Computed values

Task: estimate the HSE result for La₃As₂S (Immm, no. 71).
Answer: unit cell volume (12 atoms) 336.7 Å³